| compound | symmetry | method | result |
|---|---|---|---|
| bismuth sulfate (Bi₂(SO₄)₃) | No. 15 | r2SCAN shifted to the HSE06 gap | refractive index at 589 nm at 50° to the c axis 1.69; refractive index for 589 nm light polarised parallel to the b-axis 1.71; real part of the refractive index at 589 nm with the electric field 14° off the a axis 1.71 |
| Cu₂NiSn₃S₈ | No. 166 | r2SCAN shifted to the HSE06 gap | index of refraction at 589 nm for light polarized perpendicular to the c-axis 3.45; index of refraction along c at a wavelength of 589 nm 3.49 |
| Sn₂Te₃ | No. 62 | r2SCAN+rVV10 shifted to the HSE06 gap | n_a(589 nm) 5.31; refractive index for 589 nm light polarised parallel to the b-axis 4.98; index of refraction along c at a wavelength of 589 nm 4.99 |
| Sr₂YbSbBr₃ | No. 123 | r2SCAN+rVV10 shifted to the HSE06 gap | index of refraction at 589 nm for light polarized perpendicular to the c-axis 2.41; index of refraction along c at a wavelength of 589 nm 2.80 |
| SrMg₂NiF₈ | No. 65 | r2SCAN+U shifted to the HSE06 gap | n_a(589 nm) 1.44; refractive index for 589 nm light polarised parallel to the b-axis 1.44; index of refraction along c at a wavelength of 589 nm 1.45 |